Formula; Symmetry; Method; per-atom electron population of the occupied Sc(3d) states; Scandium 3d band centre (filled states only, Fermi level at zero) [eV]; per-atom electron population of the occupied Zr(4d) states; Zirconium 4d band centre (filled states only, Fermi level at zero) [eV]
orthorhombic ScZr; Cmcm; DFT (r2SCAN); 1.7; -0.99; 3.3; -1.19